First-principles data

Compound; Symmetry; Method; Daylight transmittance at a film thickness of 10 nm [%]; Plasmonic quality factor −ε1/ε2 at 633 nm; Reflectivity at 633 nm [%]; ΔR between polarizations at 633 nm [points]; Redness minus yellowness (a* − b*)
ordered HgSe0.8S0.2; R3m, No. 160; r2SCAN+rVV10; 47; 0.00; 30; 0; -5.0